Calculated properties

- HgSbAs (R3m): r2SCAN + spin-orbit coupling (remark: The undoped crystal's own electrons and holes change the coefficient by 10 μV/K or more up to 10²¹ per cm³ at 300 K, up to 10²¹ at 600 K and up to 10²¹ at 900 K, and the second set's often at heavier doping and lower temperature too. Those values, of which some even have their sign reversed, hang on the overlap, and on giving electrons and holes the same relaxation time. r2SCAN can close a real gap. HSE06 gives these bands no gap) σ_aa/τ at zero doping and T = 300 K 120 ×10¹⁸ per Ω m s, σ_aa/τ at zero doping and T = 600 K 120 ×10¹⁸ per Ω m s, σ_aa/τ at zero doping and T = 900 K 120 ×10¹⁸ per Ω m s, undoped conductivity σ along lattice vector c divided by scattering time τ at 300 K 160 ×10¹⁸ per Ω m s, undoped conductivity σ along lattice vector c divided by scattering time τ at 600 K 170 ×10¹⁸ per Ω m s, undoped conductivity σ along lattice vector c divided by scattering time τ at 900 K 170 ×10¹⁸ per Ω m s